DFT-r2SCAN predicts that Mn6NiRh [P4/mmm] has an interband imaginary permittivity ε″ at 3 eV of 18 and an interband imaginary permittivity ε″ at 5 eV of 8.1.